Computed values

Q: What does rev-vdW-DF2 give for AgNbO3 (Pbcm)?
A: The conventional cell volume (40 atoms) is 491.2 Å³.

Q: What does LDA give for Al4In2Ga2Te3Se5 (Pm)?
A: The unit cell volume (16 atoms) is 436.8 Å³.

Task: estimate the HISS result for Pd8TeS (P-4).
Answer: unit-cell volume (10 atoms) 158.5 Å³ and volume per atom 15.85 Å³

Q: What does HSE06 give for Cd3HgZnS5 (R3m)?
A: The cell volume (hexagonal axes, 30 atoms) is 734.8 Å³.

Q: What does GFN1-xTB (tight binding) give for GaAs (gallium monoarsenide) (P63/mmc)?
A: The cell volume is 79.26 Å³ and the number of formula units Z is 2.

Q: What does r2SCAN+rVV10 give for CeSn3 (Pm-3m)?
A: The cell volume is 103.4 Å³, the number of formula units Z is 1 and the volume per atom is 25.85 Å³.

Q: What does r2SCAN give for Ag2HPS4 (P1)?
A: The unit cell volume is 158.7 Å³, the number of formula units Z is 1 and the volume per atom is 19.84 Å³.

Q: What does PBE give for Na4HF3 (Pm-3m)?
A: The unit cell volume is 106.6 Å³, the number of formula units Z is 1 and the volume per atom is 13.32 Å³.